## NaLi₂Ga₃S₃Se₃ in No. 157
MACE-MPA-0 (machine-learned potential) results
volume of the conventional unit cell: 227.9 Å³
number of atoms in the cell: 12

## Pd₅Ag₂Cu in No. 139
r2SCAN+SOC results
volume of the conventional unit cell: 241.1 Å³
number of formula units Z: 2

## Al₄NAs₃ in No. 38
GFN1-xTB (tight binding) results
remark: doubtful: it relaxed to a cell whose proportions differ from the given one's by over 8%
volume of the conventional unit cell (Z = 2): 292.1 Å³

## Co3Ir in Pm-3m
r2SCAN results
volume of the conventional unit cell (4 atoms): 48.20 Å³

## Hg₅SeTe₄ in No. 82
PET-MAD-S 1.6 (machine-learned potential) results
volume of the conventional unit cell: 686.9 Å³
number of formula units Z: 2

## AuHg₂InS₄ in No. 31
PBEsol results
volume of the conventional unit cell (Z = 2): 391.6 Å³

## Al₅InAs₃P₃ in No. 1
GFN1-xTB (tight binding) results
volume of the conventional unit cell (Z = 1): 265.8 Å³

## Li₃MoF₆ in No. 14
r2SCAN+U results
volume of the conventional unit cell: 209.2 Å³
number of formula units Z: 2
volume per atom: 10.46 Å³

## Cr5Ru3 in Cmmm
MACE-MPA-0 (machine-learned potential) results
volume of the conventional unit cell: 204.3 Å³
number of formula units Z: 2

## BaMnP₂S₈ in No. 147
MACE-MPA-0 (machine-learned potential) results
volume of the conventional unit cell (Z = 1): 264.7 Å³

## β-WB in Cmcm
PET-MAD-S 1.6 (machine-learned potential) results
volume of the conventional unit cell (8 atoms): 82.79 Å³
volume per atom: 10.35 Å³

## LiAlSiTe₄ in No. 82
HSEsol results
volume of the conventional unit cell (14 atoms): 433.9 Å³

## Ta5Cd2C3 in R-3m
PET-OMAD-S (machine-learned potential) results
volume of the conventional unit cell (hexagonal axes): 430.4 Å³
number of formula units Z: 3

## Cs2KPdCl5F in Cm
r2SCAN+SOC results
volume of the conventional unit cell (Z = 2): 579.6 Å³

## TaSi₄C₅ in No. 156
OFR2 results
volume of the conventional unit cell: 112.1 Å³
number of atoms in the cell: 10

## Zr2Co2Zn in Immm
r2SCAN+rVV10 results
volume of the conventional unit cell (10 atoms): 156.9 Å³

## Ca₂TeIBr in No. 160
r2SCAN+rVV10 results
volume of the conventional unit cell (hexagonal axes): 1038 Å³
number of formula units Z: 6

## TaTe₄ in No. 124
PBE results
volume of the conventional unit cell (10 atoms): 306.3 Å³

## YSc2N3 in P4/nmm
MACE-MPA-0 (machine-learned potential) results
volume of the conventional unit cell: 152.8 Å³
number of atoms in the cell: 12

## SrIrPdAl5 in Imm2
r2SCAN results
volume of the conventional unit cell: 302.7 Å³
number of formula units Z: 2

## RbMn2AlO6 in P-31c
r2SCAN+rVV10 results
volume of the conventional unit cell (Z = 2): 279.2 Å³

## BaS₂ in No. 140
r2SCAN results
volume of the conventional unit cell: 333.1 Å³
number of atoms in the cell: 12
volume per atom: 27.76 Å³

## NiAl₄ in No. 166
SevenNet-l3i5 (machine-learned potential) results
volume of the conventional unit cell (hexagonal axes, Z = 3): 220.2 Å³
volume per atom: 14.68 Å³

## Ti3O in Cmcm
r2SCAN results
volume of the conventional unit cell: 231.2 Å³
number of atoms in the cell: 16
volume per atom: 14.45 Å³